elpasolite Rb$_{2}$KGaF$_{6}$ in Fm$\bar{3}$m, electrons as charge carriers by r2SCAN+SOC -> Seebeck coefficient at 600 K (doping 1e+18 per cm³) -497 μV/K, Seebeck coefficient at 600 K (doping 1e+19 per cm³) -301 μV/K, Seebeck coefficient at 600 K (doping 1e+20 per cm³) -126 μV/K
Ge1 O16 Sn7 in Immm, electrons as charge carriers by r2SCAN+SOC -> Seebeck coefficient at 600 K (doping 1e+18 per cm³) -391 μV/K, Seebeck coefficient at 600 K (doping 1e+19 per cm³) -202 μV/K, Seebeck coefficient at 600 K (doping 1e+20 per cm³) -65 μV/K
alphaII-VO(PO$_{4}$), electrons as charge carriers by r2SCAN+SOC -> Seebeck coefficient at 600 K (doping 1e+18 per cm³) -789 μV/K, Seebeck coefficient at 600 K (doping 1e+19 per cm³) -591 μV/K, Seebeck coefficient at 600 K (doping 1e+20 per cm³) -393 μV/K, Seebeck coefficient at 600 K (doping 1e+21 per cm³) -200 μV/K
B3 Ge1 in Imma, p-type carriers by HSE06+SOC -> Seebeck coefficient at 600 K (doping 1e+18 per cm³) 720 μV/K, Seebeck coefficient at 600 K (doping 1e+19 per cm³) 522 μV/K, Seebeck coefficient at 600 K (doping 1e+20 per cm³) 327 μV/K, Seebeck coefficient at 600 K (doping 1e+21 per cm³) 149 μV/K
La2 O2 Te1 in I4/mmm, p-type carriers by HSE06+SOC -> Seebeck coefficient at 600 K (doping 1e+18 per cm³) 672 μV/K, Seebeck coefficient at 600 K (doping 1e+19 per cm³) 476 μV/K, Seebeck coefficient at 600 K (doping 1e+20 per cm³) 295 μV/K, Seebeck coefficient at 600 K (doping 1e+21 per cm³) 140 μV/K
Al1 Cu1 Ge1 Se4 in I$\bar{4}$, p-type carriers by HSE06+SOC -> Seebeck coefficient at 600 K (doping 1e+18 per cm³) 685 μV/K, Seebeck coefficient at 600 K (doping 1e+19 per cm³) 488 μV/K, Seebeck coefficient at 600 K (doping 1e+20 per cm³) 300 μV/K, Seebeck coefficient at 600 K (doping 1e+21 per cm³) 140 μV/K
ZnSiAsP in Cc, holes by HSE06+SOC -> Seebeck coefficient at 600 K (doping 1e+18 per cm³) 562 μV/K, Seebeck coefficient at 600 K (doping 1e+19 per cm³) 370 μV/K, Seebeck coefficient at 600 K (doping 1e+20 per cm³) 207 μV/K, Seebeck coefficient at 600 K (doping 1e+21 per cm³) 94 μV/K
stibioclaudetite (SbAsO$_{3}$) in P2$_{1}$/c, p-type carriers by HSE06+SOC -> Seebeck coefficient at 600 K (doping 1e+18 per cm³) 777 μV/K, Seebeck coefficient at 600 K (doping 1e+19 per cm³) 579 μV/K, Seebeck coefficient at 600 K (doping 1e+20 per cm³) 380 μV/K, Seebeck coefficient at 600 K (doping 1e+21 per cm³) 183 μV/K